First-principles data

compound, symmetry, theory, result
orthorhombic Ba2UN3, "Cmme, orthorhombic", r²SCAN, principal component of the electric field gradient at the barium site -12.4 ×10²¹ V/m²; EFG asymmetry parameter η at the Ba site 0.91; Ba quadrupolar coupling magnitude 70.7 MHz; highest NQR transition frequency for Ba 39.9 MHz
rhombohedral UHSeBr, "R3m, rhombohedral", r2SCAN+rVV10, convex hull distance ΔE_hull 64 meV per atom; cohesion energy 4.39 eV per atom; D_calc 7.48 g/cm³; formation energy per atom including spin-orbit coupling -1.265 eV per atom